Calculated properties

Within r²SCAN, TaZnGa [Amm2] is found to have a conventional cell volume of 355.7 Å³ and a number of formula units Z of 8. ZnNi2O3(O2) [C2/m] was studied in r²SCAN, where its unit-cell volume (Z = 4) equals 339.5 Å³. ordered Mg0.4Cd0.6S [I-4m2] was studied in r2SCAN+rVV10, where its unit cell volume equals 478.6 Å³, its number of atoms in the cell equals 20 and its volume per atom equals 23.93 Å³. Within r²SCAN, CsLaIn2I6 [R3] is found to have a unit cell volume (hexagonal axes) of 1548 Å³ and a number of formula units Z of 3. CeRu4P12 [Im-3] was studied in vdW-DF3-opt2, where its cell volume equals 524.6 Å³ and its number of formula units Z equals 2. Within WC, CrMn3Ni2 [Amm2] is found to have a conventional cell volume (Z = 2) of 126.5 Å³ and a volume per atom of 10.54 Å³. Within r²SCAN, NbOF [P4/mmm] is found to have a conventional cell volume of 1098 Å³ and a number of formula units Z of 24. Within r2SCAN+rVV10, CsFeS2 [Immm] is found to have a conventional cell volume (16 atoms) of 453.3 Å³. Mo4SeTe7 [Pm] was studied in rev-vdW-DF2, where its unit cell volume equals 297.3 Å³ and its number of formula units Z equals 1. In2Ga3P4As [Cm] was studied in HSE, where its unit cell volume equals 456.2 Å³ and its number of formula units Z equals 2. WAl [I41/amd] was studied in MS1, where its cell volume (Z = 4) equals 119.8 Å³ and its volume per atom equals 14.98 Å³. TaO2F [P4/mmm] was studied in GGA-PBEsol, where its conventional cell volume (4 atoms) equals 60.61 Å³ and its volume per atom equals 15.15 Å³. TlScO2 [R-3m] was studied in HSE, where its volume of the conventional unit cell (hexagonal axes) equals 175.1 Å³ and its number of formula units Z equals 3. Within r²SCAN, Ba3HfO5 [C2/m] is found to have a unit cell volume (Z = 4) of 708.5 Å³. Ba2MgSb2 [P-3m1] was studied in r2SCAN-L, where its unit cell volume (5 atoms) equals 196.1 Å³ and its volume per atom equals 39.21 Å³. Within r²SCAN, CuMoO3 [C2/c] is found to have a unit cell volume (Z = 8) of 616.8 Å³ and a volume per atom of 15.42 Å³. Within r²SCAN, SrGaC3 [P6/mmm] is found to have a unit cell volume (10 atoms) of 152.3 Å³. Within PET-MAD-S 1.6+D3(BJ) (machine-learned potential), Zn6SeSTe4 [C222] is found to have a unit cell volume (Z = 2) of 610.6 Å³. Within r²SCAN, In2Tl2Al3Sb7 [R3m] is found to have a unit cell volume (hexagonal axes, Z = 3) of 1398 Å³. Within r²SCAN, UAsTe [I4/mmm] is found to have a cell volume V of 307.8 Å³ and a number of formula units Z of 4. ZrSiO4 [P-4m2] was studied in MACE-MPA-0 (machine-learned potential), where its conventional cell volume equals 63.75 Å³ and its number of atoms in the cell equals 6. BiMoO4 [P21/c] was studied in r2SCAN+rVV10, where its unit-cell volume equals 306.2 Å³ and its number of formula units Z equals 4. PbTiO3 [R-3c] was studied in r²SCAN, where its unit cell volume (hexagonal axes, 30 atoms) equals 366.8 Å³ and its volume per atom equals 12.23 Å³. Within GGA-PBEsol, ZrSi [P63/mmc] is found to have a unit cell volume of 80.37 Å³, a number of atoms in the cell of 4 and a volume per atom of 20.09 Å³.